1. monoclinic NO2 (space group P21/c): PBEsol+D3 cell volume 143.7 Å³, number of atoms in the cell 12
2. Cs2GeBr6 (space group Fm-3m): DFT (PBEsol) cell volume 1208 Å³, number of formula units Z 4